Formula & Symmetry & Functional & Remark & E_form [eV per atom] \\
\hline
CaFe2ScN3 & R3m & r²SCAN & - & -0.89 \\
CsMn2GeCl8 & No. 147 & r²SCAN+U+rVV10 & - & -1.43 \\
gadolinium disulfide & No. 14 & HSE & doubtful: it includes the strain energy of another functional's geometry & -1.87 \\
Rb5SbO5 & No. 15 & r²SCAN & - & -1.56 \\